Compound; Method; Remark; Result
film of CaMg₂Bi₂(0001) on CaCd₂P₂(0001); r2SCAN+rVV10 with HSE06 band edges; -; valence band offset of CaMg₂Bi₂ with respect to CaCd₂P₂ 0.91 eV
film of RbTbSe₂(0001) on MoSe₂(0001); r2SCAN+rVV10 with HSE06 band edges; 4f levels left out; "valence band offset of RbTbSe₂ with respect to MoSe₂ 1.05 eV; conduction band offset of RbTbSe₂ with respect to MoSe₂ 2.19 eV"
film of BAs(110) on rhombohedral Ga₂O₃(01-12); r2SCAN+rVV10 with HSE06 band edges; -; "valence band offset of BAs with respect to Ga₂O₃ 4.43 eV; conduction band offset of BAs with respect to Ga₂O₃ 1.55 eV"
film of cubic GaN(110) on ZnAs₂(010); r2SCAN+rVV10 with HSE06 band edges; -; "valence band offset of GaN with respect to ZnAs₂ -1.83 eV; conduction band offset of GaN with respect to ZnAs₂ 0.29 eV"
film of LiF(100) on LiC(101); r2SCAN+rVV10 with HSE06 band edges; -; "valence band offset of LiF with respect to LiC -3.21 eV; conduction band offset of LiF with respect to LiC 4.00 eV"
film of CuBr(110) on AlInAs₂(100) [zincblende (110)]; r2SCAN+rVV10 with HSE06 band edges; not checked against measurements; "valence band offset of CuBr with respect to AlInAs₂ -0.61 eV; conduction band offset of CuBr with respect to AlInAs₂ 0.18 eV"
film of Ge(110) on AlGaAs₂(100) [zincblende (110)]; r2SCAN+rVV10; not checked against measurements; "valence band offset of Ge with respect to AlGaAs₂ 0.91 eV; conduction band offset of Ge with respect to AlGaAs₂ -0.10 eV"
film of MgBr₂(0001) on BaZnO₂(10-10); r2SCAN+rVV10 with HSE06 band edges; -; "valence band offset of MgBr₂ with respect to BaZnO₂ -2.27 eV; conduction band offset of MgBr₂ with respect to BaZnO₂ -0.794 eV"
film of GeSe(100) on MgTa₂O₆(100); r2SCAN+rVV10 with HSE06 band edges; -; "valence band offset of GeSe with respect to MgTa₂O₆ 3.92 eV; conduction band offset of GeSe with respect to MgTa₂O₆ 0.808 eV"
film of NaF(100) on rhombohedral Ga₂O₃(01-12); r2SCAN+rVV10 with HSE06 band edges; -; "valence band offset of NaF with respect to Ga₂O₃ -2.38 eV; conduction band offset of NaF with respect to Ga₂O₃ 1.82 eV"
film of ZnV₂O₆(10-1) on TlInTe₂(100); r2SCAN+rVV10 with HSE06 band edges; -; "valence band offset of ZnV₂O₆ with respect to TlInTe₂ -2.73 eV; conduction band offset of ZnV₂O₆ with respect to TlInTe₂ -0.06 eV"
P-3m1 Nd2O3(01-11) on Fd-3m Ge(111), fit 2; r2SCAN+rVV10 with HSE06 band edges; 4f levels left out; "valence band offset of Nd₂O₃ with respect to Ge -3.49 eV; conduction band offset of Nd₂O₃ with respect to Ge 1.11 eV"
film of HfO₂(010) [Pbca] on SrZn₂As₂(0001); r2SCAN+rVV10 with HSE06 band edges; -; "valence band offset of HfO₂ with respect to SrZn₂As₂ -3.85 eV; conduction band offset of HfO₂ with respect to SrZn₂As₂ 1.08 eV"
film of LiC(101) on YOF(0001); r2SCAN+rVV10 with HSE06 band edges; -; "valence band offset of LiC with respect to YOF 1.36 eV; conduction band offset of LiC with respect to YOF -0.66 eV"
film of BaF₂(111) on BaO(100); r2SCAN+rVV10 with HSE06 band edges; -; "valence band offset of BaF₂ with respect to BaO -4.27 eV; conduction band offset of BaF₂ with respect to BaO 1.34 eV"
film of Ag₂O(110) on cubic CsPbBr₃(110); r2SCAN+rVV10 with HSE06 band edges; -; "valence band offset of Ag₂O with respect to CsPbBr₃ -0.663 eV; conduction band offset of Ag₂O with respect to CsPbBr₃ -0.655 eV"
film of BiInO₃(110) on PbS(100); r2SCAN+rVV10 with HSE06 band edges; -; "valence band offset of BiInO₃ with respect to PbS -2.21 eV; conduction band offset of BiInO₃ with respect to PbS 1.19 eV"
Fm-3m PbS(111) on Pmn21 Cu3AsS4(010); r2SCAN+rVV10 with HSE06 band edges; -; valence band offset of PbS with respect to Cu₃AsS₄ 0.90 eV
film of InGaAs₂(100) [zincblende (110)] on CuAlSe₂(101); r2SCAN+rVV10 with HSE06 band edges; -; "valence band offset of InGaAs₂ with respect to CuAlSe₂ 0.393 eV; conduction band offset of InGaAs₂ with respect to CuAlSe₂ -1.36 eV"
film of NaCl(100) on ZnAl₂Se₄(100); r2SCAN+rVV10 with HSE06 band edges; -; "valence band offset of NaCl with respect to ZnAl₂Se₄ -0.299 eV; conduction band offset of NaCl with respect to ZnAl₂Se₄ 3.16 eV"
film of Pb₃O₄(100) on Si(110), lattice match 3; r2SCAN+rVV10 with HSE06 band edges; -; "valence band offset of Pb₃O₄ with respect to Si -0.745 eV; conduction band offset of Pb₃O₄ with respect to Si -0.119 eV"
I4mm BaSrTi2O6(110) [perovskite (100)] on I4/mmm XeF2(101); r2SCAN+rVV10 with HSE06 band edges; -; "valence band offset of BaSrTi₂O₆ with respect to XeF₂ 2.09 eV; conduction band offset of BaSrTi₂O₆ with respect to XeF₂ 1.52 eV"
film of Ba₄Ta₂O₉(0001) on SnS₂(0001); r2SCAN+rVV10 with HSE06 band edges; -; "valence band offset of Ba₄Ta₂O₉ with respect to SnS₂ 1.05 eV; conduction band offset of Ba₄Ta₂O₉ with respect to SnS₂ 4.37 eV"
film of K₃As(0001) on SnSb₂Te₄(0001); r2SCAN+rVV10 with HSE06 band edges; -; "valence band offset of K₃As with respect to SnSb₂Te₄ 0.22 eV; conduction band offset of K₃As with respect to SnSb₂Te₄ 0.73 eV"